Simulation summary

DFT (LDA) predicts that ZrS in P4/nmm has a unit cell volume (4 atoms) of 67.44 Å³ and a volume per atom of 16.86 Å³.
DFT-PBE gives Rb2Se3 in Cmc2_1, No. 36 a unit cell volume of 714.8 Å³ and a number of atoms in the cell of 20.